{"compound": "alpha′-Ag3In", "space_group": "Pm-3m", "system": "-1% biaxial strain in the (001) plane", "method": "MACE-MPA-0 (machine-learned potential)", "softest optical mode frequency at q = 0 (negative if unstable) [cm-1]": 80.33}
{"compound": "zincblende SZn", "space_group": "F-43m", "system": "-1.2% biaxial strain parallel to (001)", "method": "Stillinger-Weber (force field)", "softest optical mode frequency at q = 0 (negative if unstable) [cm-1]": 475.0}
{"compound": "VWCN", "space_group": "Pmm2", "method": "PBE", "softest optical mode frequency at q = 0 (negative if unstable) [cm-1]": 234.1}
{"compound": "CHf2N2V", "space_group": "P3m1", "method": "PBEsol", "softest optical mode frequency at q = 0 (negative if unstable) [cm-1]": 101.9}
{"compound": "AuGaSc", "space_group": "P63mc", "method": "PET-OMat-S (machine-learned potential)", "softest optical mode frequency at q = 0 (negative if unstable) [cm-1]": 65.95}
{"compound": "β1-Cu3Al", "space_group": "Fm-3m", "system": "+1.6% biaxial strain in the (001) plane", "method": "PET-OMat-S (machine-learned potential)", "softest optical mode frequency at q = 0 (negative if unstable) [cm-1]": 151.0}
{"compound": "antifluorite K2S", "system": "at a pressure of 6 GPa", "method": "PBEsol", "softest optical mode frequency at q = 0 (negative if unstable) [cm-1]": 162.6, "average lattice thermal conductivity at 300 K [W/m-K]": 7.515, "average lattice thermal conductivity of the isotopically pure crystal at 300 K [W/m-K]": 7.578}
{"compound": "AgAl", "space_group": "P-3m1", "method": "PBEsol", "softest optical mode frequency at q = 0 (negative if unstable) [cm-1]": 57.45, "basal-plane resistivity due to electron-phonon scattering at 300 K [μΩ cm]": 7.342, "phonon-limited electrical resistivity ρ_c at 300 K [μΩ cm]": 9.614, "electron-phonon interaction constant lambda": 0.351, "electron mean free path at 300 K [nm]": 17.74}
{"compound": "AlCuPt2", "space_group": "P4/mmm", "method": "EAM (force field)", "remark": "doubtful: it relaxed to a cell whose proportions differ from the given one's by over 8%", "softest optical mode frequency at q = 0 (negative if unstable) [cm-1]": 103.2}
{"compound": "Mo3S6Se2W", "space_group": "Pm", "method": "GFN1-xTB (tight binding)", "remark": "doubtful: it relaxed to a cell whose proportions differ from the given one's by over 8%", "softest optical mode frequency at q = 0 (negative if unstable) [cm-1]": 21.11}
{"compound": "ThNi2Ge2", "space_group": "I4/mmm", "method": "PBEsol", "softest optical mode frequency at q = 0 (negative if unstable) [cm-1]": 40.46}
{"compound": "Co4SiGe3", "space_group": "R3", "method": "SevenNet-l3i5 (machine-learned potential)", "softest optical mode frequency at q = 0 (negative if unstable) [cm-1]": 128.3}
{"compound": "CNTi3", "space_group": "R3m", "method": "PBEsol", "softest optical mode frequency at q = 0 (negative if unstable) [cm-1]": 147.2}
{"compound": "β-BaCu2S2", "system": "+3% biaxial strain parallel to (001)", "method": "PBEsol", "softest optical mode frequency at q = 0 (negative if unstable) [cm-1]": 69.39}
{"compound": "Al2AsB4P5", "space_group": "Pmm2", "method": "PET-MAD-S 1.6 (machine-learned potential)", "softest optical mode frequency at q = 0 (negative if unstable) [cm-1]": 95.51}
{"compound": "C2NbTa", "space_group": "P4/mmm", "method": "PET-OMAD-S (machine-learned potential)", "softest optical mode frequency at q = 0 (negative if unstable) [cm-1]": 132.1}
{"compound": "infinite-layer CaCuO2", "method": "r2SCAN", "softest optical mode frequency at q = 0 (negative if unstable) [cm-1]": 143.5}
{"compound": "Na3As-type Li3P", "system": "-1% biaxial strain parallel to (0001)", "method": "MS2", "softest optical mode frequency at q = 0 (negative if unstable) [cm-1]": 130.5}
{"compound": "antifluorite Li2O", "method": "PBEsol", "softest optical mode frequency at q = 0 (negative if unstable) [cm-1]": 447.0, "average lattice thermal conductivity at 300 K [W/m-K]": 19.56, "average lattice thermal conductivity of the isotopically pure crystal at 300 K [W/m-K]": 20.16}
{"compound": "PdRuSi2", "space_group": "P4/mmm", "method": "PBEsol", "softest optical mode frequency at q = 0 (negative if unstable) [cm-1]": 68.69}
{"compound": "AlCTiW", "space_group": "P63mc", "method": "PBEsol", "softest optical mode frequency at q = 0 (negative if unstable) [cm-1]": 70.73, "basal-plane resistivity due to electron-phonon scattering at 300 K [μΩ cm]": 16.37, "phonon-limited electrical resistivity ρ_c at 300 K [μΩ cm]": 68.99, "electron-phonon interaction constant lambda": 0.320, "electron mean free path at 300 K [nm]": 7.492}
{"compound": "GeO8SiSn2", "space_group": "Cmm2", "system": "+3% biaxial strain parallel to (010)", "method": "MACE-MPA-0 (machine-learned potential)", "softest optical mode frequency at q = 0 (negative if unstable) [cm-1]": 83.62}
{"compound": "AlN2Sc", "space_group": "P3m1", "system": "-1.2% biaxial strain parallel to (0001)", "method": "PBEsol", "softest optical mode frequency at q = 0 (negative if unstable) [cm-1]": 195.6, "average lattice thermal conductivity at 300 K [W/m-K]": 74.05, "lattice thermal conductivity perpendicular to the c axis at 300 K [W/m-K]": 82.64, "lattice thermal conductivity κ_L along c at 300 K [W/m-K]": 56.85, "average lattice thermal conductivity of the isotopically pure crystal at 300 K [W/m-K]": 74.09}
{"compound": "Be", "space_group": "P63/mmc", "method": "r2SCAN", "softest optical mode frequency at q = 0 (negative if unstable) [cm-1]": 472.8, "phonon-limited electrical resistivity ρ_c at 300 K [μΩ cm]": 3.927, "electron-phonon interaction constant lambda": 0.165, "measured": "resistivity = 3.67 μΩ cm (single crystal, along c, 273 K, 99.99 wt% pure), electron–phonon coupling constant = 0.24 (crystalline state)"}
{"compound": "β-Sn", "space_group": "I41/amd", "system": "at a pressure of 2 GPa", "method": "MACE-MPA-0 (machine-learned potential)", "softest optical mode frequency at q = 0 (negative if unstable) [cm-1]": 49.93}
{"compound": "Ga2LiPd", "space_group": "Fm-3m", "system": "lattice fixed to that of LiPdAl2", "method": "PET-OMAD-S (machine-learned potential)", "softest optical mode frequency at q = 0 (negative if unstable) [cm-1]": 151.3}
{"compound": "AlN4ScY2", "space_group": "Cmmm", "system": "lattice fixed to that of ScIn2AlN4", "method": "PET-OMAD-S (machine-learned potential)", "softest optical mode frequency at q = 0 (negative if unstable) [cm-1]": -185.4}
{"compound": "GaN", "system": "under uniaxial strain of +1.5% in the [11-20] direction, other dimensions fixed", "method": "vdW-DF-cx", "softest optical mode frequency at q = 0 (negative if unstable) [cm-1]": 135.5}
{"compound": "AlBaGeH", "space_group": "P3m1", "method": "PBE+D3(BJ)", "softest optical mode frequency at q = 0 (negative if unstable) [cm-1]": 111.0}
{"compound": "Ca3Cl3P perovskite", "system": "+3% biaxial strain parallel to (001)", "method": "PBEsol", "softest optical mode frequency at q = 0 (negative if unstable) [cm-1]": 72.12, "average lattice thermal conductivity at 300 K [W/m-K]": 3.170, "lattice thermal conductivity perpendicular to the c axis at 300 K [W/m-K]": 2.737, "lattice thermal conductivity κ_L along c at 300 K [W/m-K]": 4.037, "average lattice thermal conductivity of the isotopically pure crystal at 300 K [W/m-K]": 3.211}
{"compound": "CVW", "space_group": "I-4m2", "method": "PET-MAD-S 1.6 (machine-learned potential)", "softest optical mode frequency at q = 0 (negative if unstable) [cm-1]": 122.7}
{"compound": "CaZn5", "space_group": "P6/mmm", "method": "PBEsol", "softest optical mode frequency at q = 0 (negative if unstable) [cm-1]": 75.35}